First-principles data

| Crystal | Symmetry | Theory | Static dielectric constant |
|---|---|---|---|
| V4YLa3O16 | C222, orthorhombic | DFT (r2SCAN) | 12.1 |
| Al2SrSiO6 | C2/c, monoclinic | DFT (r2SCAN) | 7.9 |
| In2ZnTe3Se | P1, triclinic | r2SCAN and r2SCAN+rVV10 | 11.4 |
| FeKF4 | Cmcm, orthorhombic | r2SCAN+U and HSE06 | 6.6 |